Simulation summary

When tetragonal barium cerium copper selenide (BaCe2CuSe5) [No. 140] is calculated with r2SCAN+rVV10, the E_hull is 18 meV/atom, the atomisation energy per atom is 5.02 eV atom⁻¹ and the ρ_calc is 6.43 g/cc.
We ran r²SCAN on monoclinic Ba-Sr-In compound BaSr3In [No. 14] and found that its E_hull is 42 meV/atom, its atomisation energy per atom is 2.20 eV atom⁻¹ and its ρ_calc is 3.45 g/cc.